Calculated properties

Formula; Symmetry; Functional; Remark; Result
trigonal In2AlN3; P-3m1, trigonal; DFT (PBEsol); -; "unit-cell volume 66.84 Å³; number of formula units Z 1"
SrZrTeO6; P312; HSE06 hybrid DFT; -; "unit cell volume 133.7 Å³; number of atoms in the cell 9; volume per atom 14.86 Å³"
L12 PdCu3; Pm-3m; r2SCAN+D4; -; unit cell volume (Z = 1) 48.96 Å³
trigonal Hf5W4; P-3m1, trigonal; PET-OMat-S (machine-learned potential); -; "unit-cell volume (9 atoms) 172.4 Å³; volume per atom 19.15 Å³"
monoclinic GaAl3P2Sb2; Cm, monoclinic; DFT (PBEsol); -; "cell volume 390.5 Å³; number of formula units Z 2"
Ti2GaC MAX phase; P63/mmc; DFT (PBEsol); -; "unit-cell volume 106.7 Å³; number of atoms in the cell 8"
chalcopyrite ZnGeSb2; I-42d, tetragonal; r2SCAN+D4; -; conventional cell volume (Z = 4) 449.8 Å³
tetragonal Ti2InAlC; P4/mmm, tetragonal; DFT-LDA; -; "conventional cell volume 70.44 Å³; number of formula units Z 1"
tetragonal Ca2CuAu7; P-4m2, tetragonal; r2SCAN meta-GGA; -; "cell volume V 205.2 Å³; number of formula units Z 1"
cubic yttrium orthoferrite; Pm-3m, cubic; r2SCAN meta-GGA; doubtful; "unit cell volume (Z = 1) 54.40 Å³; volume per atom 10.88 Å³"
cubic MgNbO3; Pm-3m, cubic; r2SCAN meta-GGA; -; cell volume V (Z = 1) 64.25 Å³
Sn2Ta2O7; Fd-3m; BEEF-vdW; -; "unit cell volume 1243 Å³; number of formula units Z 8"